First-principles data

sodium manganese oxide (Na<sub>4</sub>Mn<sub>2</sub>O<sub>5</sub>) (Fddd, orthorhombic) by r²SCAN+U → m<sub>e</sub>*[100] 0.82 mₑ, electron m* (∥ c) 10 mₑ, b-axis electron effective mass 44 mₑ
silver zinc fluoride (AgZnF<sub>4</sub>) (P2<sub>1</sub>/c, monoclinic) by DFT (r2SCAN) → b-axis electron effective mass 4.3 mₑ
Eu(NH3)2Cl2 (C2/m) by r²SCAN+rVV10 → m<sub>e</sub>* at 14° from c 0.45 mₑ, effective mass of electrons at an angle of 14° to the normal of the (100) plane 0.46 mₑ, b-axis electron effective mass 0.47 mₑ